Computed values

formula, symmetry, method, electron density of states mass [m_e], effective density of conduction states at 300 K [per cm³], distance to the next conduction band [eV], hole mass [m_e], hole density of states mass [m_e], effective density of valence states at 300 K [per cm³]
triclinic N2NbOY, #1, r²SCAN, 1.7, 5.3e+19, 0.00, 1.6, 1.9, 6.4e+19